First-principles data

Task: estimate the PBEsol result for alpha-cristobalite GeO2 in P41212.
Answer: cell volume V (12 atoms) 178.2 Å³